According to DFT-r2SCAN, monoclinic RhPdSb<sub>4</sub> [P2<sub>1</sub>/c] has an absorption of a small sphere in water (400 to 700 nm) of 11 μm²/μm³ and an absorption of a small sphere in water (700 to 1350 nm) of 3.5 μm²/μm³.